First-principles data

AlOCl in Pmmn by HSE => calculated lowest direct bandgap 7.55 eV
hexagonal Ga2Sr in P6/mmm, No. 191 by RPBE => cell volume per atom 27.5 Å3/atom